First-principles data

Cu2ScGaO4 (R-3m), 1 + 1 superlattice
functional: optB88-vdW
remark: doubtful
directional harmonic mean hole mass ⟨1/mh*⟩⁻¹: 2.344 m_0

BaAlGeH (P3m1), biaxially strained by +2% in the (0001) plane
functional: PBEsol
directional harmonic mean hole mass ⟨1/mh*⟩⁻¹: 0.524 m_0
shear modulus (VRH average): 37.92 GPa
E_VRH: 88.40 GPa
elastic stiffness coefficient c11: 114.6 GPa
elastic stiffness coefficient c12: 21.12 GPa

YScInN3 (Imm2)
functional: r2SCAN
remark: doubtful
directional harmonic mean hole mass ⟨1/mh*⟩⁻¹: 0.632 m_0

InGaAl2N4 (Cm), biaxially strained by -2% in the (001) plane
functional: PBE
directional harmonic mean hole mass ⟨1/mh*⟩⁻¹: 0.530 m_0
strain energy: 9.698 meV per atom
mean biaxial stress (tension positive): -6.439 GPa

LaBiAl2O6 (R32)
functional: r2SCAN
directional harmonic mean hole mass ⟨1/mh*⟩⁻¹: 1.802 m_0

ordered AlAs0.5Sb0.5 (P-4m2), biaxially strained by +0.75% in the (001) plane
functional: PBE+D3(BJ)
directional harmonic mean hole mass ⟨1/mh*⟩⁻¹: 0.191 m_0
strain energy: 0.808 meV per atom
mean biaxial stress (tension positive): 0.677 GPa

YGe2SbTe5 (P3m1), pressure: 4 GPa
functional: LDA
directional harmonic mean hole mass ⟨1/mh*⟩⁻¹: 0.069 m_0

NaCl-type magnesium selenide, uniaxial strain ε = -1.5% along [110]
functional: PBEsol
directional harmonic mean hole mass ⟨1/mh*⟩⁻¹: 0.342 m_0
shear modulus (VRH average): 45.36 GPa
E_VRH: 111.1 GPa
strain energy: 1.619 meV per atom
uniaxial normal stress (compression negative): -1.725 GPa

zinc-blende GaP (F-43m), +1.6% biaxial strain in the (001) plane, other dimensions held
functional: PBE
directional harmonic mean hole mass ⟨1/mh*⟩⁻¹: 0.198 m_0
strain energy: 5.997 meV per atom
mean biaxial stress (tension positive): 2.684 GPa
observed: unstrained GaP (cubic, F-43m): hole mass 0.6 m_e

K4H3I (Pm-3m)
functional: LDA
directional harmonic mean hole mass ⟨1/mh*⟩⁻¹: 4.050 m_0
shear modulus (VRH average): 9.24 GPa
E_VRH: 23.22 GPa
highest Γ-point phonon frequency of the simulation cell: 444.6 cm⁻¹
Poisson's ratio from the Hill-averaged bulk and shear moduli: 0.256
aggregate compressional wave velocity VP: 3.751 km s⁻¹

K2Mg2SbBi (P4mm)
functional: PBE
remark: doubtful
directional harmonic mean hole mass ⟨1/mh*⟩⁻¹: 0.234 m_0

ordered Sc0.25Al0.75N (Cm)
functional: PBEsol
remark: doubtful
directional harmonic mean hole mass ⟨1/mh*⟩⁻¹: 2.899 m_0

B2NP (P3m1)
functional: revPBE
directional harmonic mean hole mass ⟨1/mh*⟩⁻¹: 0.327 m_0

Y2InN3 (P-3m1)
functional: PBEsol
remark: doubtful
directional harmonic mean hole mass ⟨1/mh*⟩⁻¹: 0.559 m_0

ordered Mg0.5Zn0.5O (P4/mmm), +4.5% [001]/[100] shear strain
functional: AM05+U
remark: doubtful
directional harmonic mean hole mass ⟨1/mh*⟩⁻¹: 0.802 m_0

GaAl4As5 (Imm2)
functional: PBE+D3
directional harmonic mean hole mass ⟨1/mh*⟩⁻¹: 0.201 m_0